Calculated properties

BiO(IO3) (bismuthyl iodate) (Pca21) was studied in r²SCAN+D3, where its heat of formation equals -0.83 eV atom⁻¹.
Measurements on Nb2O5 (phase not stated) find a formation enthalpy of -1940 kJ/mol, or -2.87 eV/atom (298 K). R-Nb2O5 (C2/m) was studied in r²SCAN+rVV10, where its heat of formation equals -2.90 eV atom⁻¹.
Mg4In4Sn (Cm) was studied in DFT (r2SCAN), where its heat of formation equals -0.08 eV atom⁻¹.
Sr10Sb4O3 (I4/mmm) was studied in r²SCAN+rVV10, where its heat of formation equals -1.80 eV atom⁻¹.
Within r²SCAN0, CeRu4P12 (Im-3) is found to have a heat of formation of -0.92 eV atom⁻¹.
Within DFT (r2SCAN), CaAg2Au2 (I4/mmm) is found to have a heat of formation of -0.40 eV atom⁻¹.
YNbO4 (yttrium orthoniobate) (P2/c) was studied in DFT (r2SCAN), where its heat of formation equals -3.52 eV atom⁻¹.
CuPdO2 (P42/mmc) was studied in r²SCAN+U, where its heat of formation equals -0.74 eV atom⁻¹.
In2SnB6O12 (R-3) was studied in DFT (r2SCAN), where its heat of formation equals -2.21 eV atom⁻¹.
TiRh8 (I4/mmm) was studied in DFT (r2SCAN), where its heat of formation equals -0.27 eV atom⁻¹.
FeCo2Ni2 (R-3m) was studied in PET-OMat-S (machine-learned potential), where its heat of formation equals 0.00 eV atom⁻¹.
Within r²SCAN+rVV10, Rb3LaNp2Te6 (C2/m) is found to have a heat of formation of -1.53 eV atom⁻¹.
Within optB86b-vdW, Pd5Mn (Cmmm) is found to have a heat of formation of -0.14 eV atom⁻¹.
Within DFT (r2SCAN), MgAg5 (Cmmm) is found to have a heat of formation of -0.09 eV atom⁻¹.
LuYNiRh (F-43m) was studied in DFT (r2SCAN), where its heat of formation equals -0.63 eV atom⁻¹.
Within PET-MAD-S 1.6 (machine-learned potential), Ta3Nb3B8 (P-1) is found to have a heat of formation of -0.85 eV atom⁻¹.